Calculated properties

MACE-MPA-0 (machine-learned potential) predicts that BaLaNiRuO6 (space group I-4) has a cell volume (20 atoms) of 259.5 Å³.